HSE12s gives monoclinic TiCo₂Al₅ [#10] a unit cell volume (Z = 1) of 109.4 Å³.

r2SCAN meta-GGA predicts that hexagonal LaCo₆Si₆ [#191] has a unit cell volume of 163.7 Å³ and a number of formula units Z of 1.

MACE-MPA-0 (machine-learned potential) predicts that trigonal BaLuO₆I [#149] has a unit cell volume of 154.2 Å³ and a number of atoms in the cell of 9.

PET-MAD-S 1.6+D3(BJ) (machine-learned potential) gives KYLuF7 [Amm2] a unit cell volume of 325.4 Å³, a number of atoms in the cell of 20 and a volume per atom of 16.27 Å³.

DFT (PBEsol) gives monoclinic Ca₃Ga₄Pb₂ [#12] a unit cell volume of 434.9 Å³ and a number of formula units Z of 2.

r2SCAN+U predicts that orthorhombic V₂SiO₅ [#70] has a unit cell volume of 718.1 Å³ and a number of formula units Z of 8.

r2SCAN meta-GGA gives orthorhombic Co₃B₂ [#58] a unit cell volume (Z = 4) of 166.4 Å³.

vdW-DF-cx predicts that MgIn [C2/m] has a unit cell volume of 188.8 Å³ and a number of atoms in the cell of 8.

r2SCAN meta-GGA predicts that tetragonal K₄RuO₄ [#87] has a unit cell volume (Z = 2) of 325.4 Å³.

DFT (PBEsol) predicts that tetragonal TaNbNi [#129] has a unit cell volume of 91.09 Å³ and a number of formula units Z of 2.

DFT (PBEsol) gives monoclinic Cu₂ZrTe₃ [#12] a unit cell volume of 575.5 Å³ and a number of formula units Z of 4.

DFT (PBEsol) predicts that DyNi2Pb [Fm-3m] has a unit cell volume of 269.6 Å³ and a number of formula units Z of 4.